| Crystal | Space group | Case | Theory | Remark | Theoretical band gap [eV] |
|---|---|---|---|---|---|
| C$_6$H$_{14}$N$_2$Te$_{10}$ | P$\bar{1}$, #2 | ε = -2.4% along [100], all other strain components zero | PBEsol+D3 | - | 0.66 |
| potassium thioantimonite (K$_3$SbS$_3$) | P2$_1$3, #198 | - | HSE06 | - | 3.55 |
| Mg$_2$Pb$_3$S$_3$Se$_2$ | R3m, #160 | - | HSE06 | - | 1.05 |
| TiZr2S5Se | Cm | -1.5% biaxial strain in the (001) plane | PBE0 | - | 1.73 |
| tantalum niobium molybdenum carbide (TaNb$_2$MoC$_4$) | P1, #1 | P1-ordered | HSE06 | - | 0.00 |
| cesium lead thulium bromide (CsPbTmBr$_6$) | P312, #149 | - | HSE06 | 4f levels left out | 4.93 |
| K2NaAlF6 | Fm-3m | - | HSE06@PBE | - | 9.52 |
| CdSn$_3$GeTe$_2$Se$_3$ | P3m1, #156 | - | r2SCANh | - | 1.18 |